{"formula": "Ag4S4Ti", "sg": "I-42m", "xc": "HSE06", "largest normal-mode wavenumber at the simulation cell's Brillouin-zone center [1/cm]": 388.2}
{"formula": "InNiSc3", "sg": "P6_3/mmc", "xc": "r²SCAN", "bulk resistivity times mean free path along the axis where the product is largest [×10⁻¹⁶ Ω m²]": 41.7}
{"formula": "As2Fr2Ga2Se", "sg": "C2/m", "xc": "HSE06", "computed smallest direct gap [eV]": 1.30, "computed E_g (with SOC) [eV]": 0.97, "computed lowest direct bandgap including spin-orbit interaction [eV]": 1.21}
{"formula": "GePtY", "sg": "Imm2", "xc": "r²SCAN", "net spin moment [μB per atom]": 0.00}
{"formula": "CuPt2W", "sg": "P4/mmm", "xc": "r²SCAN", "volume per atom [Å3/atom]": 14.4}
{"formula": "trigonal Te", "case": "at a temperature of 600 K", "xc": "r²SCAN+rVV10", "median v_g (heat carriers, highest-κ direction) [km s⁻¹]": 1.4, "median lifetime of heat-carrying phonons along the direction of highest thermal conductivity [ps]": 8.0}
{"formula": "Sr8NiMn2N8", "sg": "C2/m", "xc": "r²SCAN", "elastic modulus c44 [GPa]": 35.8, "elastic modulus c55 [GPa]": 28.3, "elastic modulus c66 [GPa]": 35.5, "elastic modulus c15 [GPa]": 15.9, "elastic modulus c25 [GPa]": -2.1, "elastic modulus c35 [GPa]": 7.9}
{"formula": "Mn2Pt3Cu", "sg": "Pmmm", "xc": "r²SCAN", "mean Bader basin volume V_Bader of Mn [Å^3]": 10.0, "mean Bader basin volume V_Bader of Pt [Å^3]": 18.4, "mean Bader basin volume V_Bader of Cu [Å^3]": 10.6}
{"formula": "Hf8Ir2AgAu", "sg": "I4/mmm", "xc": "PBEsol", "polycrystalline longitudinal sound velocity [km s⁻¹]": 3.900, "shear sound speed (polycrystalline) [km s⁻¹]": 1.984, "elastic Debye temperature θ_D [K]": 247.4}
{"formula": "AuPd3Sr2Zn4", "sg": "P-4m2", "xc": "r²SCAN", "incompressibility [GPa]": 79}
{"formula": "CaCoF6Mg", "sg": "P-31c", "xc": "r²SCAN+U", "density-of-states mass of conduction electrons [m_0]": 30, "effective density of states for electrons at room temperature [cm^-3]": 4.2e+21, "energy separation to the next conduction band of the same spin [eV]": 0.00, "energy distance to the bottom of the conduction band of opposite spin [eV]": 1.01, "hole density-of-states effective mass [m_0]": 29, "effective density of states at the valence band edge at room temperature [cm^-3]": 3.9e+21}
{"formula": "Ge2NSr6", "sg": "P2_1/c", "xc": "r²SCAN", "elastic modulus c46 [GPa]": 0.3}
{"formula": "MoS2Se2Ti", "sg": "P3m1", "case": "+3% strain along [11-20], no Poisson relaxation", "xc": "HSE06+D3(BJ)", "computed E_gap [eV]": 0.00}
{"formula": "AsSeTe2Y4", "sg": "P2/m", "xc": "r²SCAN+rVV10", "DOS at E_F [per eV per atom]": 0.37}
{"formula": "Hf2Si2TaZr", "sg": "Fmm2", "case": "Nb atom occupying a Hf lattice site, 1 out of 12", "xc": "r²SCAN+SOC", "density of states within about 0.4 eV of the Fermi energy [states/eV per atom]": 0.433}
{"formula": "BaMnS6Si2", "sg": "C2/c", "xc": "r²SCAN", "m_h at 8° to [100] [m_0]": 2.3, "m_h* (8° from c*) [m_0]": 4.7, "m*_h,b [m_0]": 8.9}
{"formula": "Cu2CdGeSe2S2", "sg": "C2", "case": "electrons", "xc": "HSE06+SOC", "max. power factor/τ (Seebeck magnitude ≥ 100 μV/K, T = 600 K) [×10¹⁰ W/(m K² s)]": 3.9, "max. power factor/τ (Seebeck magnitude ≥ 100 μV/K, T = 900 K) [×10¹⁰ W/(m K² s)]": 9.3}
{"formula": "C7H8S", "sg": "P2_1/c", "xc": "r²SCAN+rVV10", "2p orbital population per C atom (occupied states)": 3.1, "1s orbital population per H atom (occupied states)": 0.7, "mean energy of the filled hydrogen 1s states measured from the valence band edge [eV]": -5.69, "3p orbital population per S atom (occupied states)": 4.3, "mean energy of the filled sulfur 3p states measured from the valence band edge [eV]": -2.37}
{"formula": "CdGe2Na6", "sg": "C2/m", "xc": "r²SCAN", "CIELAB lightness": 75, "a* value": 2, "CIELAB b*": 0.00, "CIE 1976 a,b chroma": 2}
{"formula": "Ir7Rh3", "sg": "C2/m", "xc": "r²SCAN", "Re(ε) at 633 nm": -27, "ε″(633 nm)": 39}
{"formula": "ZrNb7", "sg": "R-3m", "xc": "r²SCAN", "ε_2^inter(3 eV)": 18, "ε_2^inter(5 eV)": 18}
{"formula": "Sr6TeSe2S3", "sg": "C2/m", "xc": "r²SCAN+rVV10", "5s orbital population per Te atom (occupied states)": 1.8, "mean energy of the filled tellurium 5s states measured from the valence band edge [eV]": -9.57, "5p orbital population per Te atom (occupied states)": 5.5, "mean energy of the filled tellurium 5p states measured from the valence band edge [eV]": -1.10, "4p orbital population per Se atom (occupied states)": 5.5, "mean energy of the filled selenium 4p states measured from the valence band edge [eV]": -1.39}
{"formula": "AlO6Y3", "sg": "Cmc2_1", "case": "native O interstitial, at the defect's most favorable μ limit", "xc": "r²SCAN with HSE06 band edges", "formation energy E_f of the defect with charge +1 for a Fermi level at the top of the valence band [eV]": 1.80, "formation energy E_f of the defect with charge 0 for a Fermi level at the top of the valence band [eV]": 2.74, "formation energy E_f of the defect with charge -1 for a Fermi level at the top of the valence band [eV]": 5.25, "formation energy E_f of the defect with charge -2 for a Fermi level at the top of the valence band [eV]": 7.52}
{"formula": "AsSSi", "sg": "P-1", "case": "at a temperature of 300 K", "xc": "r²SCAN+rVV10", "wavenumber below which vibrational modes carry 50% of the heat current [1/cm]": 52, "wavenumber below which vibrational modes carry 90% of the heat current [1/cm]": 147}
{"formula": "InSc3", "sg": "Pm-3m", "case": "(110) facet, ScIn-terminated, with 2 Sc beneath", "xc": "r²SCAN", "WF [eV]": 3.57}
{"formula": "BaGa3Mg5", "sg": "Cmcm", "xc": "r²SCAN", "CIELAB lightness": 82, "a* value": 2, "CIELAB b*": -2, "CIE 1976 a,b chroma": 3}
{"formula": "DyNaNiO6W", "sg": "P2_1", "case": "at a temperature of 600 K", "xc": "r²SCAN+U", "percentage ratio of third-order to harmonic forces under classical thermal sampling": 22, "4ph percentage of the scattering rate of heat-carrying modes": 9, "Wigner coherence term as a percentage of total κ_L": 26}
{"formula": "FMnO4S", "sg": "C2/c", "xc": "r²SCAN+U", "T_N [K]": 32, "MFA critical temperature T_c [K]": 70, "paramagnetic Curie–Weiss temperature [K]": 25, "magnon bandwidth [meV]": 17, "maximum magnon velocity [km s⁻¹]": 2.6}
{"formula": "Ta6Nb5Sb", "sg": "Immm", "xc": "r²SCAN", "450 nm reflectance [%]": 49, "550 nm reflectance [%]": 51, "633 nm reflectance [%]": 55, "650 nm reflectance [%]": 57}
{"formula": "Na3Sr(BO3)2", "sg": "P-3m1", "xc": "r²SCAN", "luminous transmittance T_lum for a 10 nm thin film [%]": 99, "bandwidth of hyperbolic dispersion [eV]": 0.40, "mean ε2 over 800–2500 nm (interband only, no Drude term)": 0.98}
{"formula": "O2Zr", "sg": "Pca2_1", "case": "Si atom occupying an O lattice site, site at 0.13 0.43 0.36, multiplicity 4, Wyckoff letter a", "xc": "r²SCAN with HSE06 band edges", "remark": "further charges may be stable", "0–0 transition energy for hole capture starting from charge state +2 [eV]": 3.16, "Franck–Condon relaxation energy on hole trapping by the +2 charge state [eV]": 1.07, "mean phonon energy ħω for hole capture at q = +2 [meV]": 58, "HR factor S, lower limit (h⁺ capture, charge state +2)": 18.4, "classical activation barrier to radiationless hole capture at a centre of charge +2 [eV]": 1.01, "luminescence band maximum for radiative capture of a hole by the defect with charge +2 [eV]": 2.09}
{"formula": "BaCuN4Pu2", "sg": "Cmcm", "xc": "r²SCAN", "saturation magnetisation μ_0M_s [T]": 0.67, "spin polarisation P(E_F) [%]": 100}